DFT-r2SCAN run on Y5Ir4Pd (space group P4/mmm) finished: R(450 nm) = 31 %, R(550 nm) = 51 %, R(633 nm) = 65 %, R(650 nm) = 66 %
DFT-r2SCAN run on tetragonal LaLiBi2 (space group P4/nmm), lattice fixed to that of LaPdBi2 (remark: without LO-TO splitting) finished: ω_max(Γ) = 368 cm^-1
r2SCAN+rVV10 run on CoAsS(010) [Pca21] on a WSe2(0001) [P63/mmc] substrate finished: work of interfacial separation = 0.333 J m⁻², closest atomic contact across the interface = 3.30 Å, dipole potential step across the interface = 0.125 eV
DFT-r2SCAN run on trigonal Ho2O2Se (space group P-3m1) finished: rms displacement of Ho along c at 298 K = 0.063 Å, square root of the mean-square displacement (MSD) of Ho along an axis normal to c at 298 K = 0.063 Å, rms displacement of O along c at 298 K = 0.071 Å, square root of the mean-square displacement (MSD) of O along an axis normal to c at 298 K = 0.075 Å, rms displacement of Se along c at 298 K = 0.066 Å, square root of the mean-square displacement (MSD) of Se along an axis normal to c at 298 K = 0.073 Å
DFT-PBEsol run on tetragonal ScPtCo2 (space group P4/mmm) (remark: doubtful: it relaxed to a cell whose proportions differ from the given one's by over 8%) finished: calculated E_gap = 0.00 eV
r2SCAN+rVV10 run on AgSn3Se6 (space group R3) finished: C_abs/V of a small sphere in water (400–700 nm) = 12 μm²/μm³, C_abs/V of a small sphere in water (700–1350 nm) = 4.0 μm²/μm³
DFT-r2SCAN run on orthorhombic Ba2Zn2In (space group Immm) finished: plasma energy ħω_p = 3.51 eV, square root of the mean-square Fermi velocity = 4.57 ×10⁵ m/s, ρ·λ = 19.5 ×10⁻¹⁶ Ω m², minimum plasma frequency = 1.95 eV, largest intraband plasma frequency = 4.32 eV, resistivity scaling figure of merit ρλ for the best axis = 12.9 ×10⁻¹⁶ Ω m²
r2SCAN shifted to the HSE06 gap run on K6Pb2O5 (space group P-1) finished: photon energy at which the direct absorption coefficient reaches 1 μm⁻¹ = 3.28 eV, calculated blueshift of the absorption onset from the bandgap = 0.19 eV, photon energy at which the direct absorption coefficient reaches 10 μm⁻¹ = 3.44 eV, α_direct at λ = 589 nm = 0.00 per μm, ideal solar cell efficiency for a 0.5 μm thick absorber with direct absorption only = 2.4 %